We ran DFT-HSE06 on MnTe₂ (Cmce) (+0.8% biaxial strain in the (001) plane) and found that its calculated E_g is 0.00 eV.